DFT results

formula  space group  functional  remark  result
HfTa2C3  Immm  GGA-PBEsol  -  unit-cell volume (12 atoms) 135.6 Å³
Na3CuFe2O6  C2/m  r2SCAN+U  -  cell volume (Z = 2) 250.1 Å³; volume per atom 10.42 Å³
CuIrTaO6  P42nm  r²SCAN  -  volume of the unit cell (18 atoms) 195.5 Å³
Mg30HgZnSe31  Cm  r2SCAN+rVV10  -  unit cell volume (Z = 2) 2580 Å³
Pb2ZrTiO6  Amm2  MACE-MPA-0 (machine-learned potential)  doubtful: it relaxed to a cell whose proportions differ from the given one's by over 8%  unit-cell volume (20 atoms) 297.6 Å³
Ca2MnSbO6  P-1  r²SCAN  -  volume of the unit cell (Z = 2) 233.8 Å³; volume per atom 11.69 Å³
Hf2Ti3N5  C2/m  r²SCAN  -  volume of the conventional unit cell 208.8 Å³; number of formula units Z 2; volume per atom 10.44 Å³
Li7HfO6  R3  GGA-PBEsol  -  unit cell volume (hexagonal axes) 400.3 Å³; number of atoms in the cell 42
CdHgSSe  Pmm2  r2SCAN+rVV10  -  cell volume V 108.5 Å³; number of atoms in the cell 4
SrAu2ZnGa  I-4m2  GGA-PBEsol  -  unit cell volume (10 atoms) 210.5 Å³
MgRhTeO6  P-31c  r²SCAN  -  unit cell volume 200.7 Å³; number of atoms in the cell 18
OsAl2  I4/mmm  MACE-MPA-0 (a learned potential that was trained on PBE), at its own relaxed structure and not DFT's  -  volume of the conventional unit cell (6 atoms) 82.68 Å³
CsCeAgS3  Cmcm  r2SCAN+rVV10  -  volume of the unit cell 658.8 Å³; number of atoms in the cell 24
Sr6Sn2NH  Fm-3m  GGA-PBE  -  volume of the unit cell (Z = 4) 1167 Å³
Li2CdSiS4  I-4  HSEsol  -  volume of the unit cell 325.9 Å³; number of formula units Z 2
KFeCr2O8  C2/m  r2SCAN+U  -  volume of the conventional unit cell 363.6 Å³; number of atoms in the cell 24